Mg<sub>2</sub>Cd<sub>6</sub>S<sub>7</sub>Se [No. 156]; r²SCAN; unit cell volume (16 atoms): 402.8 Å³
AlB2-type TaB2 [P6/mmm]; GGA-PBEsol; unit cell volume (Z = 1): 27.15 Å³; volume per atom: 9.050 Å³